Simulation summary

When Ge2TiSiO8 [Pmmm, no. 47] is calculated with rigid-ion Morse (force field), the unit cell volume (12 atoms) is 112.7 Å³.

We ran r2SCAN meta-GGA on Cs2K [I4/mcm, no. 140] and found that its unit cell volume (12 atoms) is 1341 Å³ and its volume per atom is 111.8 Å³.

When Co4Pd3Ni3 [P3m1, no. 156] is calculated with HSE06 hybrid DFT, the unit cell volume (10 atoms) is 130.1 Å³ and the volume per atom is 13.01 Å³.

We ran r2SCAN meta-GGA on FeSn(BO3)2 [R-3] and found that its unit cell volume (hexagonal axes, Z = 3) is 294.3 Å³.

We ran DFT (PBEsol) on zirconium monosilicide [Pm-3m, no. 221] and found that its unit cell volume (Z = 1) is 35.38 Å³.

When ordered W0.5Mo0.5O3 [P3, no. 143] is calculated with r2SCAN+U, the unit cell volume (24 atoms) is 345.6 Å³.

We ran DFT (PBEsol) on Pr2Lu4O9 [Cm] and found that its unit cell volume is 413.7 Å³, its number of atoms in the cell is 30 and its volume per atom is 13.79 Å³.

We ran DFT (PBEsol) on Heusler TiPd2Sn [Fm-3m] and found that its unit cell volume is 259.7 Å³ and its number of atoms in the cell is 16.

We ran r2SCAN+U on chromium dioxide [Cmcm, no. 63] and found that its unit cell volume (Z = 8) is 267.4 Å³.

When Ba4Mg2BiAsSb2 [Pm] is calculated with DFT (PBEsol), the unit cell volume is 354.1 Å³, the number of atoms in the cell is 10 and the volume per atom is 35.41 Å³.

We ran HSE06 hybrid DFT on YZrNi4Ga2 [P-6m2, no. 187] and found that its unit cell volume (Z = 1) is 122.1 Å³.

When MoSnO4 [P2_13, no. 198] is calculated with DFT (PBEsol), the unit cell volume (24 atoms) is 384.9 Å³.